Ti₂PSb (P6₃/mmc) (ε_[112̄0] = -2%, uniaxial) was studied in LAK, where its reflectance at 589 nm equals 42.58 %, its refractive index at 589 nm equals 3.140, its extinction coefficient at 589 nm equals 2.176, its refractive index at 193 nm equals 1.808 and its extinction coefficient at 193 nm equals 2.285.